DFT results

Within DFT-r2SCAN, PdNi₂Co [P4/mmm, tetragonal] is found to have a lightness in the CIE L*a*b* color space of 87, a CIELAB a* of 3, a b* coordinate in CIELAB colour space of 4 and a CIELAB chroma of 5.

AgCu₂Y₃ [P4/mmm, tetragonal] was studied in DFT-r2SCAN, where its lightness in the CIE L*a*b* color space equals 70, its CIELAB a* equals 4, its b* coordinate in CIELAB colour space equals 8 and its CIELAB chroma equals 9.

Ag₂Mg₃Ba₂ [C2/m, monoclinic] was studied in DFT-r2SCAN, where its lightness in the CIE L*a*b* color space equals 85, its CIELAB a* equals 1, its b* coordinate in CIELAB colour space equals -2 and its CIELAB chroma equals 3.

Within DFT-r2SCAN, RhYGe [Pnma, orthorhombic] is found to have a lightness in the CIE L*a*b* color space of 73, a CIELAB a* of -2, a b* coordinate in CIELAB colour space of 2 and a CIELAB chroma of 3.

Within DFT-r2SCAN, CaAu4ZnGa2 [R-3m] is found to have a lightness in the CIE L*a*b* color space of 86, a CIELAB a* of 5, a b* coordinate in CIELAB colour space of 3 and a CIELAB chroma of 6.

In₂Au₁₅Y₂ [R3̄m, rhombohedral] was studied in DFT-r2SCAN, where its lightness in the CIE L*a*b* color space equals 82, its CIELAB a* equals 1, its b* coordinate in CIELAB colour space equals 10 and its CIELAB chroma equals 10.

Within r2SCAN+rVV10, Pt₂NiSe₆ [C2/m, monoclinic] is found to have a lightness in the CIE L*a*b* color space of 73, a CIELAB a* of 1, a b* coordinate in CIELAB colour space of -3 and a CIELAB chroma of 3.

Within DFT-r2SCAN, Nb4SnC2Se [P-6m2] is found to have a lightness in the CIE L*a*b* color space of 78, a CIELAB a* of 0.00, a b* coordinate in CIELAB colour space of 10 and a CIELAB chroma of 10.

Al₇Cu₅Y [Imm2, orthorhombic] was studied in DFT-r2SCAN, where its lightness in the CIE L*a*b* color space equals 83, its CIELAB a* equals 0.00, its b* coordinate in CIELAB colour space equals 0.00 and its CIELAB chroma equals 0.00.

Ba5Ga2Al3Pb [P-6m2] was studied in DFT-r2SCAN, where its lightness in the CIE L*a*b* color space equals 76, its CIELAB a* equals 2, its b* coordinate in CIELAB colour space equals 2 and its CIELAB chroma equals 3.

Sn₄AlPd₃Sr₂ [P4̄m2, tetragonal] was studied in DFT-r2SCAN, where its lightness in the CIE L*a*b* color space equals 74, its CIELAB a* equals 7, its b* coordinate in CIELAB colour space equals 3 and its CIELAB chroma equals 8.

Within DFT-r2SCAN, Mg₄Sc₃Y [P4/mmm, tetragonal] is found to have a lightness in the CIE L*a*b* color space of 80, a CIELAB a* of -2, a b* coordinate in CIELAB colour space of 2 and a CIELAB chroma of 3.